zinc blende ZnS, Na-Na pair (Na_Zn–Na_Zn) by r²SCAN => metastable (0/-) CTL above the VBM 0.45 eV, metastable (-/2-) CTL above the VBM 0.55 eV
TlRe3Se4Cl2 (P-1), Cl vacancy, site 2i at 0.08 0.92 0.24 by HSE => (+/0) CTL above the VBM 1.24 eV, (+/0) CTL below the CBM 0.95 eV
ordered In0.125Ga0.875As (F-43m), C-on-As substitution (C_As), atomic position 16e: 0.13, 0.13, 0.13 by HSE => (0/-) CTL above the VBM 0.03 eV, (0/-) CTL below the CBM 1.02 eV
Cs2GeOSeS (C2/m) by r2SCAN+rVV10 => atomic volume 32.1 Å^3/atom
KAgTeBr6 (P312) by r2SCAN+rVV10 => shortest Te–Br distance 2.73 Å, shortest Ag–Br distance 2.85 Å, shortest K–Br distance 3.23 Å
ordered K0.5Na0.5I (R-3m) by r2SCAN+rVV10 => energy above hull (E_hull) 9 meV per atom, E_coh 2.81 eV/atom, density 3.49 g/cm3, energy of formation including the spin-orbit interaction -1.559 eV/atom
ordered Cs1.5K0.5WS4 (P-3m1) by r2SCAN+rVV10 => me* 1.70 m₀
AgCuCdSiTe4 (I-4), F on Te's site, in the growth that favours it most by r2SCAN+rVV10 with HSE06 band edges (remark: further charges may be stable) => defect formation energy at mid-gap 1.96 eV
CoRuPt2Ni3 (Imm2) by r2SCAN+rVV10 (remark: doubtful: it includes the strain energy of another functional's geometry) => E_mix (ref. CoPt3Ni3 and CoRu3Ni3, both Imm2) 13.77 meV per atom
tetragonal LaOF (P4/nmm), (100) surface, ending in half a plane of LaOF over LaOF, from the bulk band edges by HSE => surface electron affinity (EA) -0.40 eV
W17O47 (P2/m) by r2SCAN+U => theoretical Eg (with SOC) 0.00 eV
stannite-type Cu2CdSnTe4, neutral Cd-site vacancy (V_Cd), at the Cd-rich extreme by r2SCAN+rVV10 => formation energy 1.27 eV
Rb3Cu2O5 (Cmcm) by r2SCANh => theoretical bandgap 2.13 eV
quartz-type germanium oxide by r²SCAN => theoretical maximum bandgap in the neighbourhood of the Fermi energy 4.216 eV, theoretical ε(lowest unoccupied) − ε(highest occupied) 4.216 eV; vs measured: band gap 6.6 eV (hexagonal, quartz type)
Ni5Pt (Cmmm) by r²SCAN => reflectivity at 450 nm 66 %, reflectivity at 550 nm 70 %, reflectivity at 633 nm 71 %, reflectivity at 650 nm 71 %
La2Ag2O2TeSe (P4mm), La-site vacancy (V_La), site 1a: 0 0 0.36 by HSE => (0/-) CTL above the VBM 0.03 eV, (0/-) CTL below the CBM 2.02 eV, (-/2-) CTL above the VBM 0.10 eV, (-/2-) CTL below the CBM 1.95 eV, (2-/3-) CTL above the VBM 0.22 eV, (2-/3-) CTL below the CBM 1.83 eV
LiFeInF6 (P42nm) by r2SCAN+U => me* 0.60 m₀
baddeleyite-type hafnium dioxide, Sc-Sc pair (Sc_Hf–Sc_Hf) by r²SCAN => (0/2-) CTL above the VBM 0.41 eV
Si3BP5 (P1) by r2SCAN+rVV10 => theoretical smallest valence-to-conduction band separation at the same k-point 1.33 eV
Cd4BeSe5 (I-4), Al-on-Be substitution (Al_Be) by HSE => (+/0) CTL above the VBM 1.95 eV, (+/0) CTL below the CBM 0.02 eV
Hf2ZrTaN4 (P2/m) by r²SCAN => magnitude of CQ(Ta) 153 MHz, highest Ta NQR frequency 29.5 MHz
ScPt3 (P63/mmc) by r²SCAN => G 77 GPa, elastic modulus 205 GPa
Ga8BiAs7 (F-43m), H interstitial defect (H_i) by r2SCAN, against HSE06's band edges => depth of the donor charge transition level from the CBM 0.19 eV, energy separation between the deepest defect level and the nearest band edge 0.19 eV, acceptor ionization energy 0.38 eV, formation energy of interstitial H⁺ with the Fermi level at the valence band maximum 1.65 eV
Ti2TeSe6 (C2/m), holes by r2SCAN + spin-orbit coupling (remark: The undoped crystal's own electrons and holes change the coefficient by 10 μV/K or more up to 10¹⁹ per cm³ at 300 K, up to 10²⁰ at 600 K and up to 10²⁰ at 900 K, and the second set's often at heavier doping and lower temperature too. Those values hang on the gap, and on giving electrons and holes the same relaxation time. r2SCAN usually makes a gap too narrow. HSE06 gives these bands a gap of 0.38 eV) => maximum S²σ/τ at 300 K 3.5 ×10¹⁰ W/(m K² s), maximum S²σ/τ at 600 K 10 ×10¹⁰ W/(m K² s), maximum S²σ/τ at 900 K 20 ×10¹⁰ W/(m K² s)